Simulation summary

- cubic strontium hafnate: r²SCAN volume of the unit cell (Z = 1) 69.19 Å³